formula & space group & method & average partial charge on lanthanum by Bader partitioning [e] & average partial charge on gallium by Bader partitioning [e] \\
\hline
La$_{5}$Ga$_{4}$ & C2/m & r2SCAN meta-GGA & 1.09 & -1.36 \\